Computed values

At the DFT-PBE level, cubic Ag$_{2}$O shows a unit cell volume (Z = 2) of 113.2 Å³ and a volume per atom of 18.87 Å³.
According to DFT-r2SCAN, ZnWF6 (R-3) has a unit cell volume (hexagonal axes, Z = 3) of 316.1 Å³ and a volume per atom of 13.17 Å³.
At the PET-OMAD-S (machine-learned potential) level, Ru5Rh (Pmm2) shows a cell volume (12 atoms) of 159.9 Å³.
At the DFT-r2SCAN level, TlV5Se8 (Cm) shows a unit-cell volume (Z = 2) of 596.1 Å³.
According to PET-OMat-S (machine-learned potential), Hf$_{3}$TaC$_{4}$ (Pmmm, #47) has a volume of the unit cell of 97.24 Å³ and a number of formula units Z of 1.
According to r²SCAN+rVV10, ordered Zr$_{0.75}$Ti$_{0.25}$O$_{2}$ (Fmm2, #42) has a cell volume of 527.5 Å³, a number of atoms in the cell of 48 and a volume per atom of 10.99 Å³.
At the DFT-r2SCAN level, FeAlGe (P4/nmm, #129) shows a cell volume V (6 atoms) of 84.54 Å³ and a volume per atom of 14.09 Å³.
According to PET-OMat-S (machine-learned potential), TiRu2Pt2Al3 (P4mm) has a volume of the conventional unit cell (Z = 1) of 115.1 Å³ and a volume per atom of 14.39 Å³.
At the rVV10 level, cubic CsPbCl$_{3}$ shows a cell volume of 182.8 Å³ and a number of formula units Z of 1.
According to DFT-r2SCAN, Ca$_{2}$Ir$_{2}$ZnGa$_{3}$ (Cm, #8) has a cell volume of 308.2 Å³ and a number of atoms in the cell of 16.
According to DFT-r2SCAN, LaNi$_{4}$Ga$_{2}$As$_{2}$ (I4/mmm, #139) has a cell volume V (18 atoms) of 272.9 Å³.
At the DFT-r2SCAN level, ordered Nb$_{0.5}$Ta$_{2.5}$ZrSi$_{2}$ (Cmm2, #35) shows a unit-cell volume of 402.4 Å³ and a number of atoms in the cell of 24.
At the HSEsol level, ZnTaO$_{3}$ (P-1, #2) shows a unit cell volume (10 atoms) of 134.6 Å³.
According to PBE+D3(BJ), TiSn$_{2}$SSe$_{5}$ (Cm, #8) has a conventional cell volume (18 atoms) of 423.7 Å³.
At the DFT-PBEsol level, Ga2Sc8BiYN12 (C2/m, no. 12) shows a unit cell volume (48 atoms) of 559.1 Å³ and a volume per atom of 11.65 Å³.
At the DFT-PBEsol level, Au$_{2}$In$_{3}$Ag (P-4m2, #115) shows a unit cell volume (6 atoms) of 134.0 Å³.
According to DFT-r2SCAN, CaFe$_{2}$O$_{4}$ (Cmcm, #63) has a cell volume V of 297.1 Å³ and a number of formula units Z of 4.
At the DFT-r2SCAN level, Ir3B2 (Imma) shows a volume of the conventional unit cell (20 atoms) of 234.2 Å³ and a volume per atom of 11.71 Å³.
At the vdW-DF2 level, BaCdCu (P-6m2, #187) shows a volume of the conventional unit cell (3 atoms) of 98.38 Å³ and a volume per atom of 32.79 Å³.
At the MS1 level, Fe$_{5}$Sn (P4/mmm, #123) shows a volume of the conventional unit cell of 78.13 Å³ and a number of formula units Z of 1.
At the r²SCAN+rVV10 level, Cs$_{2}$CuBi (Cmcm, #63) shows a unit cell volume of 653.3 Å³ and a number of atoms in the cell of 16.
According to r²SCAN+rVV10, Ti$_{2}$ZrSe$_{5}$Te (P3m1, #156) has a volume of the unit cell (Z = 1) of 218.2 Å³ and a volume per atom of 24.24 Å³.
At the SevenNet-l3i5+D3(BJ) (machine-learned potential) level, MgTiO$_{3}$ (P4mm, #99) shows a unit cell volume of 62.27 Å³ and a number of formula units Z of 1.
According to RPBE, ZrAu2 (I4/mmm) has a volume of the unit cell of 117.1 Å³ and a number of formula units Z of 2.